* Sr2CuGe (Amm2): PBEsol cell volume 221.6 Å³, number of formula units Z 2
* RuCu₃Al₃ (R3m): r2SCAN cell volume (hexagonal axes) 280.7 Å³, number of formula units Z 3
* VSi₂ (vanadium disilicide) (Fddd): AM05 cell volume (Z = 8) 297.0 Å³
* CaAl4 (I4/mmm): r2SCAN cell volume (10 atoms) 209.6 Å³
* As₂O₃ (arsenic(III) oxide) (Pc): r2SCAN+D4 cell volume (20 atoms) 288.0 Å³
* LiAg₂NiO₃ (P1): PBE+U cell volume (28 atoms) 375.5 Å³
* CdZn5SSe5 (Cm): Stillinger-Weber (force field) cell volume 554.3 Å³, number of formula units Z 2
* La₂ZnRhSe₆ (P1): r2SCAN+rVV10 cell volume (80 atoms) 1922 Å³, volume per atom 24.02 Å³
* cubic calcium manganate: r2SCAN (remark: not the ground state) cell volume (Z = 1) 51.92 Å³
* Ta₃V₁₀S₂₄ (Cm): r2SCAN cell volume 1388 Å³, number of formula units Z 2
* KCeTiO₄ (P4/nmm): PBEsol cell volume (Z = 2) 191.7 Å³
* CsPmTe₂ (R3̄m): r2SCAN+rVV10 cell volume (hexagonal axes, Z = 3) 488.8 Å³, volume per atom 40.73 Å³